First-principles data

Within r²SCAN, a (1 0 1) slab of Ba2Sc2(B2O5)(BO3)2 (C2/c) (top layer half a layer of ScO2, then BO) is found to have a surface formation energy of 1.18 J m⁻². Within r2SCAN+U+rVV10, a (2 0 1) slab of Na2Co5O10 (C2/m) is found to have a surface formation energy of 1.15 J m⁻². A (0001) slab of SnSb4Se4 (P-3m1) was studied in r2SCAN+rVV10, where its surface formation energy equals 0.19 J m⁻². Within r²SCAN, a (1 0 0) slab of Mn3Ir7Al6 (P4mm) is found to have a surface formation energy of 2.05 J m⁻². A (3 0 -1) slab of Bi2Mg8Te5 (C2) was studied in r2SCAN+rVV10, where its surface formation energy equals 0.47 J m⁻². Within r²SCAN, a (3 0 1) slab of Ba3TiO5 (I4/mcm) (remark: may be polar) is found to have a surface formation energy of 0.78 J m⁻². Within LDA, a (0 1 0) slab of WCoPt (Imm2) (film thickness 9.2 Å) (remark: doubtful: it includes the strain energy of another functional's geometry) is found to have a surface formation energy of 3.74 J m⁻². Within r2SCAN+rVV10, a (10-10) slab of RhTe6Br3 (R-3c) (top layer Br, then Te, Te, Te and RhBr) is found to have a surface formation energy of 0.20 J m⁻². Within r2SCAN+U, a (1 0 0) slab of BaFeF4 (Cmc21) (top layer half a layer of BaFeF4, then BaFeF4) is found to have a surface formation energy of 0.60 J m⁻². Within r²SCAN, a (0 1 0) slab of Sc7ZrV7O29(CO3) (Cm) is found to have a surface formation energy of 0.63 J m⁻². Within r²SCAN, a (0 0 1) slab of TaVPt6 (P4/mmm) is found to have a surface formation energy of 2.04 J m⁻². Within r2SCAN+rVV10, a (0 1 0) slab of VSe4 (C2/c) (top layer Se, then 2 Se) is found to have a surface formation energy of 0.18 J m⁻². Within r2SCAN+D3(BJ)-ATM, the (110) surface of HfAg4Zn5 (P4/mmm) (4.3 Å film) (remark: doubtful: it includes the strain energy of another functional's geometry) is found to have a surface formation energy of 1.25 J m⁻². A (20-23) slab of YZrWOs3 (P63mc) was studied in r²SCAN, where its surface formation energy equals 2.55 J m⁻². A (0 1 0) slab of Cu2Fe2Ge4O13 (P21/m) (top layer half a layer of Cu, then Fe, 4 O, Ge4O5, 4 O, Fe, 2 Cu and Fe) was studied in r2SCAN+U, where its surface formation energy equals 1.00 J m⁻². Within r²SCAN, a (1 1 0) slab of Cu2ZnSiTe2Se2 (C2) is found to have a surface formation energy of 0.35 J m⁻². Within r²SCAN, a (1 0 0) slab of KNOF2 (Pnma) (top layer N, then O) is found to have a surface formation energy of 0.21 J m⁻². A (0 0 1) slab of AcRu2Ge2 (I4/mmm) (alt. termination) was studied in PBEsol, where its surface formation energy equals 1.34 J m⁻². Within PBEsol, a (1 0 2) slab of MgCd2BeTe4 (I-4) is found to have a surface formation energy of 0.33 J m⁻². A (1 1 -1) slab of AlSb(BO3)2 (C2) was studied in r²SCAN, where its surface formation energy equals 0.75 J m⁻². The (10-10) surface of MoReSi2 (P-6m2) was studied in r²SCAN, where its surface formation energy equals 2.66 J m⁻². Within r2SCAN+rVV10, a (0 0 1) slab of LiAl2AsS2 (I-4m2) (remark: may be polar) is found to have a surface formation energy of 1.42 J m⁻². A (1 5 2) slab of CsCuScTe3 (Cmcm) was studied in r2SCAN+rVV10, where its surface formation energy equals 0.43 J m⁻². A (1 1 0) slab of Bi3IrO7 (Cmcm) (top layer half a layer of Bi, then Bi) was studied in r²SCAN, where its surface formation energy equals 0.63 J m⁻².